r²SCAN+rVV10 run on tetragonal hafnium oxide (001) (distorted by relaxation) deposited on zirconium nitride (100) (remark: an idealized interface; this method failed its lab check) finished: inverse interface capacitance with relaxed ions = 0.2 m²/F, added equivalent oxide thickness with relaxed ions = 0.1 Å